Calculated properties

orthorhombic CsCdCuSe2 (Cmme, #67) by PBEsol => unit cell volume (20 atoms) 569.8 Å³
orthorhombic RuGe2 (Cmce, #64) by r2SCAN => unit cell volume (Z = 8) 387.9 Å³
LiAl2AsS2 (I-4m2) by r2SCAN+rVV10 => unit cell volume 246.6 Å³, number of formula units Z 2
orthorhombic AgLaY (Cmcm, #63) by r2SCAN => unit cell volume (Z = 4) 341.2 Å³